Computed values

Within r2SCAN+U, 2H-cesium nickel fluoride is found to have a rms displacement along one axis at 298 K (Cs) of 0.161 Å, a rms displacement along one axis at 298 K (Ni) of 0.117 Å and a rms displacement along one axis at 298 K (F) of 0.136 Å. ZnScAlS4 (Imma) was studied in DFT (r2SCAN), where its rms displacement along one axis at 298 K (Zn) equals 0.097 Å, its rms displacement along one axis at 298 K (Sc) equals 0.091 Å, its rms displacement along one axis at 298 K (Al) equals 0.092 Å and its rms displacement along one axis at 298 K (S) equals 0.084 Å. Within r2SCAN+rVV10, Ba2Zn2Bi2O (P6_3/mmc) is found to have a rms displacement along one axis at 298 K (Ba) of 0.106 Å, a rms displacement along one axis at 298 K (Zn) of 0.107 Å, a rms displacement along one axis at 298 K (Bi) of 0.098 Å and a rms displacement along one axis at 298 K (O) of 0.106 Å. MnFe2Sb2(PO4)6 (R-3) was studied in r2SCAN+U, where its rms displacement along one axis at 298 K (Mn) equals 0.113 Å, its rms displacement along one axis at 298 K (Fe) equals 0.073 Å, its rms displacement along one axis at 298 K (Sb) equals 0.064 Å, its rms displacement along one axis at 298 K (P) equals 0.069 Å and its rms displacement along one axis at 298 K (O) equals 0.109 Å. ScRhTe (F-43m) was studied in DFT (r2SCAN), where its rms displacement along one axis at 298 K (Sc) equals 0.075 Å, its rms displacement along one axis at 298 K (Rh) equals 0.075 Å and its rms displacement along one axis at 298 K (Te) equals 0.069 Å. Within DFT (r2SCAN), Fe12CoGe3 (Pm-3m) is found to have a rms displacement along one axis at 298 K (Fe) of 0.082 Å, a rms displacement along one axis at 298 K (Co) of 0.082 Å and a rms displacement along one axis at 298 K (Ge) of 0.094 Å. Y2W2O7 (C2/m) was studied in r2SCAN+U, where its rms displacement along one axis at 298 K (Y) equals 0.074 Å, its rms displacement along one axis at 298 K (W) equals 0.054 Å and its rms displacement along one axis at 298 K (O) equals 0.076 Å. YZnAsO (R-3m) was studied in DFT (r2SCAN), where its rms displacement along one axis at 298 K (Y) equals 0.072 Å, its rms displacement along one axis at 298 K (Zn) equals 0.098 Å, its rms displacement along one axis at 298 K (As) equals 0.081 Å and its rms displacement along one axis at 298 K (O) equals 0.083 Å. RbLuBeF6 (P21/m) was studied in DFT (r2SCAN), where its rms displacement along one axis at 298 K (Rb) equals 0.118 Å, its rms displacement along one axis at 298 K (Lu) equals 0.073 Å, its rms displacement along one axis at 298 K (Be) equals 0.087 Å and its rms displacement along one axis at 298 K (F) equals 0.112 Å. AlCrS3 (Cmc2_1) was studied in r2SCAN+rVV10, where its rms displacement along one axis at 298 K (Al) equals 0.092 Å, its rms displacement along one axis at 298 K (Cr) equals 0.079 Å and its rms displacement along one axis at 298 K (S) equals 0.088 Å. AgZn2InTe4 (I-42m) was studied in r2SCAN+rVV10, where its rms displacement along one axis at 298 K (Ag) equals 0.158 Å, its rms displacement along one axis at 298 K (Zn) equals 0.135 Å, its rms displacement along one axis at 298 K (In) equals 0.124 Å and its rms displacement along one axis at 298 K (Te) equals 0.118 Å. Within DFT (r2SCAN), Sr2TmTaO6 (P21/c) is found to have a rms displacement along one axis at 298 K (Sr) of 0.086 Å, a rms displacement along one axis at 298 K (Tm) of 0.060 Å, a rms displacement along one axis at 298 K (Ta) of 0.055 Å and a rms displacement along one axis at 298 K (O) of 0.089 Å. Li2CuW2O8 (P-1) was studied in DFT (r2SCAN), where its rms displacement along one axis at 298 K (Li) equals 0.115 Å, its rms displacement along one axis at 298 K (Cu) equals 0.089 Å, its rms displacement along one axis at 298 K (W) equals 0.066 Å and its rms displacement along one axis at 298 K (O) equals 0.086 Å. Within r2SCAN+rVV10, KMgAs (P4/nmm) is found to have a rms displacement along one axis at 298 K (K) of 0.138 Å, a rms displacement along one axis at 298 K (Mg) of 0.104 Å and a rms displacement along one axis at 298 K (As) of 0.099 Å. Mn3Ni2 (P4/mmm) was studied in DFT (r2SCAN), where its rms displacement along one axis at 298 K (Mn) equals 0.074 Å and its rms displacement along one axis at 298 K (Ni) equals 0.070 Å. Within DFT (r2SCAN), GaNbO4 (gallium niobate) (C2/m) is found to have a rms displacement along one axis at 298 K (Ga) of 0.067 Å, a rms displacement along one axis at 298 K (Nb) of 0.060 Å and a rms displacement along one axis at 298 K (O) of 0.085 Å.